- tetragonal RbMg₄Bi₃ [#123]: PBEsol cell volume (8 atoms) 255.1 Å³
- rhombohedral NaSbTe₂ [#166]: CHGNet 0.3.0 (machine-learned potential) cell volume (hexagonal axes) 385.6 Å³, number of atoms in the cell 12
- Sr4SnSe5 [R-3m]: LDA cell volume (hexagonal axes, 30 atoms) 857.5 Å³
- tetragonal Bi₂O₂Se [#139]: PET-MAD-S 1.6 (machine-learned potential) cell volume (Z = 2) 185.6 Å³